Calculated properties

orthorhombic ordered CdS0.2Te0.8 (Imm2, orthorhombic)
functional: MVS
calculated lowest direct bandgap: 1.883 eV

rhombohedral Mg2PtGaO6 (R3, rhombohedral)
functional: r²SCAN
volume: 10.2 Å³/atom

Cu2BeSiTe4 (I-42m), N on Te's site
functional: DD-RSH-CAM
(0/1−) thermodynamic transition level above the valence band edge: 0.04 eV
(0/1−) thermodynamic transition level below the conduction band edge: 0.91 eV

monoclinic Na4P2S6 (C2/m, monoclinic), electron carriers
functional: r2SCAN with spin–orbit coupling
Seebeck coefficient at 600 K and a carrier concentration of 1e+18 cm⁻³: -582 uV/K
Seebeck coefficient at 600 K and a carrier concentration of 1e+19 cm⁻³: -385 uV/K
Seebeck coefficient at 600 K and a carrier concentration of 1e+20 cm⁻³: -206 uV/K
Seebeck coefficient at 600 K and a carrier concentration of 1e+21 cm⁻³: -74 uV/K

orthorhombic BaBiO2I (Cmcm, orthorhombic)
functional: r²SCAN
G: 19.5 GPa
Young's modulus: 49.8 GPa
Poisson ratio (ν): 0.28
crystal density: 6.56 g/cm3
bulk modulus B: 33.0 GPa
elastic anisotropy (universal index): 1.2

trigonal Zr2SnO6 (P-31m, trigonal), gap: HSE06
functional: the Bethe-Salpeter equation (on r2SCAN's bands)
lowest singlet exciton binding energy from the Bethe–Salpeter equation: 0.468 eV
energy offset ΔE of the lowest optically bright exciton from the lowest singlet state: 461 meV
splitting between the lowest singlet and the first non-dark singlet: 212 meV
singlet–triplet exchange splitting of the lowest exciton: 69.8 meV

tetragonal Ca3Hf2Ge (P4/nmm, tetragonal)
functional: r²SCAN
crystal density: 5.05 g/cm3
formation energy ΔEcp relative to the most competing phases: 271 meV atom⁻¹
cohesive energy: 3.90 eV atom⁻¹

orthorhombic RbCdAuSe2 (Cmme, orthorhombic)
functional: HSE
calculated smallest direct band-gap energy Eg,dir: 2.89 eV
calculated band-gap energy (incl. SOC): 2.49 eV
calculated direct gap Eg,dir with spin-orbit coupling included: 2.74 eV

tetragonal SrLaCuO4 (I4mm, tetragonal)
functional: r²SCAN
bulk modulus B: 147 GPa

Ba3MnRu2O9 (P-3m1)
functional: r2SCAN with spin–orbit coupling
Mn orbital moment for magnetization along the c axis: 0.013 μ_B
local orbital moment on Mn for spin quantisation along the a axis: 0.012 μ_B

orthorhombic Zn11In3 (Immm, orthorhombic)
functional: r²SCAN
number of 3d electrons per zinc atom in filled states: 10
occupied Zn 3d band center relative to the Fermi level: -7.74 eV
number of 5s electrons per indium atom in filled states: 1.7
occupied In 5s band center relative to the Fermi level: -5.14 eV
number of 5p electrons per indium atom in filled states: 2.8
occupied In 5p band center relative to the Fermi level: -3.76 eV

tetragonal MgCd2ZnSe4 (I-4, tetragonal), H at an interstitial site (H(i))
functional: HSE
(1+/1−) thermodynamic transition level above the valence band edge: 1.81 eV
(1+/1−) thermodynamic transition level below the conduction band edge: 0.42 eV